{"formula": "Bi2O2Se(103) [I4/mmm]/SnNb2O6(11-1) [C2/c] interface", "xc": "r²SCAN+rVV10", "work of separation [J/m²]": 0.912, "shortest distance across [Å]": 2.05, "interface dipole [eV]": -0.834}
{"formula": "P4/nmm BiOCl(001) on R3m BaTiO3(11-20)", "xc": "r²SCAN+rVV10", "work of separation [J/m²]": 0.419, "shortest distance across [Å]": 3.01, "interface dipole [eV]": 0.380}